Calculated properties

* C19H16O (space group Cc): r2SCAN+rVV10 energy above the hull (EAH) 174 meV/atom, atomisation energy per atom 5.23 eV/atom, theoretical density 1.28 g cm⁻³
* Dy2SnS5 (space group Pbam): DFT-r2SCAN (remark: 4f levels left out) energy above the hull (EAH) 17 meV/atom, theoretical density 6.04 g cm⁻³, E_form (SOC) -1.668 eV/atom
* monoclinic Br2Rh2SSe (space group Cm, #8): r2SCAN+rVV10 energy above the hull (EAH) 18 meV/atom, atomisation energy per atom 3.97 eV/atom, theoretical density 6.02 g cm⁻³
* AmGe2VO7 (space group C2): r2SCAN+U energy above the hull (EAH) 34 meV/atom, theoretical density 6.45 g cm⁻³, E_form (SOC) -2.383 eV/atom